intermetallic RhSn<sub>4</sub> in I4<sub>1</sub>/acd was studied in r²SCAN+D3(BJ)-ATM, where its unit cell volume equals 918.7 Å³ and its number of atoms in the cell equals 40.

Within MACE-MPA-0 (machine-learned potential), HfO<sub>8</sub>Si<sub>2</sub>Zr in I-4 is found to have a unit cell volume (24 atoms) of 242.3 Å³.

silver copper vanadium oxide (AgCuVO<sub>4</sub>) in Pnma was studied in DFT-r2SCAN, where its cell volume V equals 333.8 Å³ and its number of atoms in the cell equals 28.

intermetallic PdPtAg<sub>2</sub> in F222 was studied in r²SCAN+D3(BJ), where its conventional cell volume equals 252.0 Å³ and its number of formula units Z equals 4.

Al<sub>2</sub>Ir<sub>2</sub>NiZnZr<sub>3</sub> in Amm2 was studied in MACE-MPA-0 (machine-learned potential), where its unit-cell volume (18 atoms) equals 303.3 Å³.

AcBO3 in Pnma was studied in DFT-r2SCAN, where its cell volume V (20 atoms) equals 270.8 Å³.

scandium indium gallium sulfide (Sc<sub>2</sub>InGaS<sub>6</sub>) in P-6m2 was studied in MACE-MPA-0 (machine-learned potential), where its cell volume equals 222.7 Å³ and its number of atoms in the cell equals 10.

zinc tin nitride (ZnSnN<sub>2</sub>) in P-6m2 was studied in PBEsol+D3(BJ), where its cell volume (Z = 1) equals 56.53 Å³ and its volume per atom equals 14.13 Å³.

rutile zinc difluoride was studied in DFT (LDA), where its conventional cell volume equals 67.08 Å³, its number of atoms in the cell equals 6 and its volume per atom equals 11.18 Å³.

Within DFT-r2SCAN, hafnium zirconium oxide (Hf<sub>3</sub>ZrO<sub>8</sub>) in P-42m is found to have a cell volume of 133.8 Å³, a number of formula units Z of 1 and a volume per atom of 11.15 Å³.

strontium rhodium platinum silicide (Sr<sub>2</sub>RhPtSi<sub>2</sub>) in P-4m2 was studied in DFT-r2SCAN, where its unit-cell volume equals 147.9 Å³ and its number of atoms in the cell equals 6.

Within DFT-PBE, Sc3AlN4 in R-3m is found to have a unit cell volume (hexagonal axes) of 258.4 Å³, a number of atoms in the cell of 24 and a volume per atom of 10.77 Å³.

NaAsSe2 in R3m was studied in DFT-HSE06, where its conventional cell volume (hexagonal axes) equals 277.7 Å³, its number of atoms in the cell equals 12 and its volume per atom equals 23.14 Å³.

Within DFT-r2SCAN, potassium silver sulfide (KAg<sub>3</sub>S<sub>2</sub>) in R-3m is found to have a volume of the unit cell (hexagonal axes) of 417.8 Å³ and a number of formula units Z of 3.

Within r²SCAN+rVV10, InGeSbO6 in P321 is found to have a unit cell volume of 298.6 Å³ and a number of formula units Z of 3.

AlAsInN in Pmm2 was studied in DFT-PBE, where its unit cell volume equals 75.11 Å³ and its number of atoms in the cell equals 4.